Computed values

Task: estimate the r²SCAN result for Nb2AuC (R-3m).
Answer: unit cell volume (hexagonal axes) 180.4 Å³, number of atoms in the cell 12 and volume per atom 15.03 Å³

Task: estimate the r²SCAN result for UGeP (P4/nmm).
Answer: unit cell volume (Z = 2) 121.6 Å³

Task: estimate the HSE06+D3 result for SO2Cl2 (sulfuryl dichloride) (Fdd2).
Answer: unit cell volume (40 atoms) 860.0 Å³

Task: estimate the GGA-PBE result for LaPt5 (P6/mmm).
Answer: unit cell volume (6 atoms) 114.0 Å³ and volume per atom 19.00 Å³

Q: What does r2SCAN+rVV10 give for Ga2SiSe5 (C222_1)?
A: The unit cell volume is 787.2 Å³, the number of atoms in the cell is 32 and the volume per atom is 24.60 Å³.

Task: estimate the GFN1-xTB (tight binding) result for AgCuBr2 (R-3m).
Answer: unit cell volume (hexagonal axes) 268.3 Å³, number of formula units Z 3 and volume per atom 22.36 Å³

Q: What does r2SCAN+rVV10 give for BaLa2AlO4N (I4/mcm)?
A: The unit cell volume is 546.8 Å³ and the number of formula units Z is 4.

Q: What does r²SCAN give for Co4Ni5Ge (Cmmm)?
A: The unit cell volume is 217.2 Å³, the number of formula units Z is 2 and the volume per atom is 10.86 Å³.

Q: What does GGA-PBE give for MgAgAs-type ErNiSb?
A: The unit cell volume (12 atoms) is 251.8 Å³ and the volume per atom is 20.98 Å³.

Task: estimate the r2SCAN+rVV10 result for Sr2Ni (Pnma).
Answer: unit cell volume (12 atoms) 435.7 Å³ and volume per atom 36.31 Å³

Q: What does GGA-PBEsol give for SrCa3Cd2O6 (C2)?
A: The unit cell volume (24 atoms) is 331.3 Å³.

Q: What does vdW-DF2 give for stannite-type Cu2HgSnTe4?
A: The unit cell volume (Z = 2) is 555.0 Å³.

Task: estimate the PET-OMat-S (machine-learned potential) result for Ga3B2P5 (R3m).
Answer: unit cell volume (hexagonal axes, 30 atoms) 509.9 Å³

Task: estimate the MACE-MPA-0 (machine-learned potential) result for GaTiO (P4/nmm).
Answer: unit cell volume (Z = 2) 79.71 Å³

Q: What does GGA-PBEsol give for GaY2N3 (P3m1)?
A: The unit cell volume is 94.29 Å³ and the number of atoms in the cell is 6.

Task: estimate the PBE+U result for SrPdFeF6 (P-31c).
Answer: unit cell volume 291.1 Å³ and number of atoms in the cell 18